formula  method  result
columbite Nb<sub>2</sub>MgO<sub>6</sub>  PBE+D3  unit cell volume (Z = 4) 410.8 Å³; volume per atom 11.41 Å³
Heusler AlRu<sub>2</sub>Ta  DFT (PBEsol)  unit-cell volume (Z = 4) 229.6 Å³